Calculated properties

[r²SCAN] Cu2AgAu2Ga2 in C2/m: colour CIELAB (L*) = 87, colour CIELAB (a*) = 1, colour CIELAB (b*) = 9, colour CIELAB (C*) = 9
[r²SCAN] Fe2NiAl in P4/mmm, tetragonal: colour CIELAB (L*) = 78, colour CIELAB (a*) = 4, colour CIELAB (b*) = -2, colour CIELAB (C*) = 4
[r²SCAN] CaLaIn4 in F-43m, cubic: colour CIELAB (L*) = 80, colour CIELAB (a*) = 3, colour CIELAB (b*) = -2, colour CIELAB (C*) = 4
[r²SCAN] LaMg2Al10 in Fmmm, orthorhombic: colour CIELAB (L*) = 92, colour CIELAB (a*) = 0.00, colour CIELAB (b*) = 1, colour CIELAB (C*) = 1
[r²SCAN] BaAu2 in I4_1/amd, tetragonal: colour CIELAB (L*) = 77, colour CIELAB (a*) = -5, colour CIELAB (b*) = 4, colour CIELAB (C*) = 6
[r²SCAN] Ba2Au6InAl in C2/m, monoclinic: colour CIELAB (L*) = 82, colour CIELAB (a*) = 1, colour CIELAB (b*) = 4, colour CIELAB (C*) = 4